Simulation summary

According to HSEsol, Hf2CN in No. 58 has a volume of the conventional unit cell of 94.68 Å³, a number of formula units Z of 2 and a volume per atom of 11.83 Å³. According to GGA-PBEsol, VFeSb in No. 194 has a cell volume V (Z = 2) of 84.67 Å³. According to r²SCAN, SrRhF6 in Fm-3m has a cell volume V (Z = 4) of 641.9 Å³ and a volume per atom of 20.06 Å³. According to HSE, Ni2NbGe2 in No. 139 has a cell volume of 137.5 Å³, a number of atoms in the cell of 10 and a volume per atom of 13.75 Å³. According to PBE+U, CaMn2PbO6 in Amm2 has a cell volume V (20 atoms) of 241.4 Å³ and a volume per atom of 12.07 Å³. At the PET-OMAD-S (machine-learned potential) level, CdHgSe2 in No. 123 shows a unit cell volume of 90.04 Å³, a number of formula units Z of 1 and a volume per atom of 22.51 Å³. According to r2SCAN+rVV10, K2PuHfSe4 in P2/m has a cell volume V of 219.7 Å³, a number of atoms in the cell of 8 and a volume per atom of 27.46 Å³. At the GGA-PBE level, AlIn2P2As in No. 119 shows a volume of the conventional unit cell (12 atoms) of 303.2 Å³ and a volume per atom of 25.27 Å³. At the r²SCAN level, CsGeBr2Cl in No. 8 shows a unit cell volume (10 atoms) of 350.4 Å³. According to MACE-MPA-0 (machine-learned potential), BaCu2Se4 in No. 88 has a unit cell volume (Z = 4) of 762.4 Å³. At the r2SCAN+rVV10 level, fluorite-type NiSi2 shows a volume of the unit cell (12 atoms) of 155.2 Å³. According to HSE, Mg5TaO6 in No. 12 (remark: doubtful: a missing or small moment may come from starting with too little spin, or none) has a volume of the unit cell of 236.7 Å³ and a number of formula units Z of 2. At the r2SCAN+rVV10 level, Pt2Au3GeTe12 in No. 10 shows a unit-cell volume (Z = 1) of 470.9 Å³ and a volume per atom of 26.16 Å³. At the MACE-MPA-0 (machine-learned potential) level, YMgLa2 in No. 225 shows a unit cell volume of 529.9 Å³ and a number of atoms in the cell of 16. At the r²SCAN level, Na3GaF6 in No. 225 shows a unit-cell volume (Z = 4) of 516.9 Å³. At the DFT-LDA level, Ca2ZnAuN in No. 123 shows a cell volume of 88.77 Å³, a number of formula units Z of 1 and a volume per atom of 17.75 Å³. At the r²SCAN level, PbBrCl in No. 31 shows a unit cell volume (Z = 2) of 209.3 Å³. According to PET-OMAD-S (machine-learned potential), TaNb6MoC4 in No. 156 has a unit-cell volume (12 atoms) of 163.0 Å³ and a volume per atom of 13.58 Å³. According to MS2, Mn3ZnSeTe3 in P3m1 has a volume of the conventional unit cell of 232.4 Å³ and a number of atoms in the cell of 8. According to PET-OMat-S (machine-learned potential), SnSi2O6 in No. 21 has a cell volume (18 atoms) of 297.1 Å³. At the GGA-PBEsol level, InAlP2 in No. 115 shows a cell volume V of 91.02 Å³ and a number of atoms in the cell of 4. At the GGA-PBE level, Ge5SiN8 in No. 82 shows a volume of the unit cell of 318.5 Å³, a number of formula units Z of 2 and a volume per atom of 11.37 Å³. At the r²SCAN level, VP4 in C2/m shows a cell volume (Z = 2) of 155.5 Å³ and a volume per atom of 15.55 Å³. At the r2SCAN+SOC level, Mg2Pt9Ru in No. 123 shows a unit-cell volume of 180.5 Å³, a number of formula units Z of 1 and a volume per atom of 15.04 Å³.